Computed values

We ran hybrid DFT (HSE06) on Pt migration by the interstitial mechanism in SiC in F-43m (3C, charge 0) and found that its migration barrier for 3D diffusion is 2.30 eV. We ran r2SCAN with HSE06 band edges on an interstitial hydrogen atom (H_i) in pyrite-type GeN2 (optimal growth conditions for forming the defect) and found that its defect formation energy at the valence band maximum (q = +1) is 2.01 eV, its defect formation energy at the valence band maximum (q = 0) is 3.84 eV and its defect formation energy at the valence band maximum (q = -1) is 4.89 eV. We ran r2SCAN+U on triclinic Ti3Cr3Fe2Li4O16 in P1, No. 1 and found that its magnetic moment is 0.07 μB per atom. We ran hybrid DFT (HSE06) on tetragonal CoK5PoO2 in P4/mmm, No. 123 and found that its calculated band gap Eg is 2.17 eV. When rhombohedral HfCaSb2 in R3m, No. 160 is calculated with DFT (r2SCAN), the V/N is 28.4 Å^3/atom. We ran r2SCAN+rVV10 with HSE06 band edges on Sn on In's site in CuInTe2 in I-42d and found that its zero-phonon line for hole capture in charge state 0 is 0.64 eV, its lattice relaxation energy for hole capture by the 0 charge state is 0.20 eV, its average phonon energy for hole capture in charge state 0 is 14 meV, its lower bound on the Huang–Rhys factor S for hole capture in charge state 0 is 14.2, its classical NMP hole-capture barrier (initial charge state 0) is 0.24 eV and its free-to-bound emission peak (radiative hole capture, initial q = 0) is 0.44 eV. We ran r2SCAN+rVV10 on monoclinic SnTlLiSe2 in C2/m, No. 12 and found that its energy offset between the first and second valence bands is 0.41 eV. We ran DFT (r2SCAN) on PbTi2O5 in Pmmn and found that its V/N is 13.8 Å^3/atom.